| crystal | symmetry | system | theory | result |
|---|---|---|---|---|
| SrAg2InF8 | P-1 | - | r2SCAN | ΔE_hull 52 meV atom⁻¹; E_coh 3.91 eV/atom; mass per unit volume 5.56 g/cm^3 |
| La2NTe | Cccm | Br substituting for Te, 1 in 8 | BEEF-vdW | average DOS within approximately ±0.4 eV of the Fermi level 0.557 states/eV per atom |
| Sb2S3 | P-1, triclinic | isolated sheet, 1-layer-thick film | rVV10 | conduction band minimum below the vacuum level 3.54 eV |
| SrHgF4 | P4/mmm | 1 + 1 superlattice | HSE06 | E_form -2.79 eV/atom |